- La2InSe4Cl [Pbam, orthorhombic]: r²SCAN+rVV10 net magnetic moment μ 0.00 μ_B/atom
- SrAg2ZrF8 [I422]: r²SCAN net magnetic moment μ 0.00 μ_B/atom